{"formula": "HgSi2O5", "sg": "P-1, #2", "xc": "G0W0 with the Bethe-Salpeter equation (from r2SCAN)", "calculated optical band gap (G0W0-BSE) [eV]": 5.28, "energy of the lowest-lying direct excitonic state at the G₀W₀+BSE level [eV]": 5.33, "calculated exciton binding energy included in the optical gap [eV]": 1.54}
{"formula": "Sc-Ir-Ga-Sn compound Sc3IrGa3Sn2", "sg": "P-62m, #189", "case": "193Ir Mössbauer spectrum", "xc": "r2SCAN", "isomer shift (IS) at the Ir site relative to Ir metal [mm/s]": 0.69}
{"formula": "strontium copper palladium oxide SrCu3Pd4O12", "sg": "Im-3, #204", "xc": "r2SCAN+U", "PDOS(EF) of strontium 4d orbitals per eV per atom of Sr": 0.012, "PDOS(EF) of copper 3d orbitals per eV per atom of Cu": 0.14, "PDOS(EF) of palladium 4d orbitals per eV per atom of Pd": 0.094, "PDOS(EF) of oxygen 2p orbitals per eV per atom of O": 0.13}
{"formula": "strontium indium arsenide Sr3InAs3", "sg": "Pnma, #62", "xc": "r2SCAN+SOC", "r²SCAN energy gap with spin-orbit interaction [eV]": 0.84}